Calculated properties

formula	symmetry	case	theory	remark	result
SrTiB₂O₆	R3̄, No. 148	-	r2SCAN shifted to the HSE06 gap	-	direct-transition absorption onset at α = 1 × 10⁴ cm⁻¹ 4.96 eV; calculated absorption onset relative to the band gap 0.13 eV; direct-transition absorption onset at α = 10 × 10⁴ cm⁻¹ 5.05 eV; direct absorption coefficient at 589 nm 0.00 per μm; ideal solar cell efficiency for a 0.5 μm thick absorber with direct absorption only 0.0 %
Ba3InRh2O9	P63/mmc	-	r²SCAN	-	ΔE_hull 0.0 meV/atom; E_coh 4.98 eV/atom; mass density 6.88 g/cm3
MnHf₂	P3̄m1, No. 164	-	r²SCAN	-	R at λ = 450 nm 48 %; R at λ = 550 nm 54 %; R at λ = 633 nm 59 %; R at λ = 650 nm 60 %
SnHgCu₂Te₃S	Cm, No. 8	electrons in the conduction band	HSE06 with spin–orbit coupling	-	thermoelectric power (TEP) at room temperature with doping of 1e+18 per cubic centimetre -278 μV/K; thermoelectric power (TEP) at room temperature with doping of 1e+19 per cubic centimetre -120 μV/K; thermoelectric power (TEP) at room temperature with doping of 1e+20 per cubic centimetre -38 μV/K
CaGe₄O₉	C2, No. 5	-	r²SCAN	-	highest infrared-active longitudinal optical mode frequency 937 cm-1
Au₇Co₃	C2/m, No. 12	-	EAM (force field)	-	B_0 179 GPa
ScCuBa₂O₄	P4/mmm, No. 123	-	r²SCAN	-	average volume per atom 17.0 A^3/atom
AlInCl₄	I4₁/a, No. 88	(0 0 1) surface plane	r²SCAN	-	surface formation energy 0.07 J m-2
TiCu2Ga	Fm-3m	-	PBEsol	-	ρ(300 K) 19.2 μΩ cm
BeTlSbCl₆	P3, No. 143	-	r2SCAN+rVV10	-	calculated single-layer band gap 3.33 eV; calculated monolayer direct band gap 3.48 eV
amorphous SiO₂/largely crystalline HfO₂ with a mixed oxide layer of 75% Nb and 25% Ga	-	-	r2SCAN with HSE06's opening	a learned potential made the glass	calculated band gap E_g of the slab 4.216 eV
La2Cu3Ga	Fmmm	-	r²SCAN	-	DOS(E_F) 0.87 per eV per atom
Au₄RbCsP₂	I4̄m2, No. 119	-	r2SCAN+rVV10	-	ΔE_hull 25 meV/atom; E_coh 3.40 eV/atom; mass density 7.01 g/cm3; ΔE_f with SOC -0.402 eV/atom
Zn₃Cu₂Sc₂	C2/m, No. 12	-	r²SCAN	-	unscreened intraband plasma energy 3.85 eV; lowest bare plasma energy over all polarisations 2.99 eV; lowest plasmon energy 13.19 eV; −ε′/ε″ (633 nm) 0.45; solar energy absorption of an opaque layer 36 %; T_lum (film thickness 10 nm) 30 %
C₂₀H₁₈OS	P2₁, No. 4	-	r2SCAN+rVV10	-	calculated VBM–CBM gap 2.81 eV
ZrVO4	I41md	-	r2SCAN+U	-	depth of the opposite-spin VBM below the overall VBM 1.14 eV; conduction band edge splitting ΔE_c between spin channels 0.85 eV